Th3IrTe2 (space group P4/mmm) was studied in r²SCAN, intrinsic part, bands filled at 300 K (remark: without its moments), where its spin Hall conductivity in r2SCAN equals -192 ħ/e S/cm and its spin Hall conductivity in r2SCAN with the spin along its own flow equals 206 ħ/e S/cm.